First-principles data

1. LaIrBeH₂ in P6₃/mmc: r2SCAN density ρ 8.58 g/cc, E_hull (compound itself excluded from the hull) 107 meV atom⁻¹, atomization energy per atom 4.49 eV per atom, density of states at the Fermi level 0.40 per eV per atom
2. ZnS in F4̄3m, at the lattice parameters of ZnSe: PBEsol average electronic part of the relative permittivity 6.291, long-wavelength index of refraction (isotropic average) 2.508, birefringence n∥ − n⊥ relative to the optic axis 0.000 [observed: unstrained ZnS (cubic, F-43m): refractive index = 2.35 (at 633 nm, bulk, mean index); unstrained ZnS (wurtzite, P63mc): size of the birefringence = 0.02; unstrained ZnS (zincblende, F-43m): electronic permittivity = 5.105 (polycrystal, CVD multispectral grade, high-frequency limit)]
3. Cs2HgPdCl6 in I4/mmm: PBE total magnetic moment per atom 0.00 μ_B/atom
4. TcNiSi in Pnma: r2SCAN density ρ 8.47 g/cc, atomization energy per atom 5.68 eV per atom, density of states at the Fermi level 0.603 per eV per atom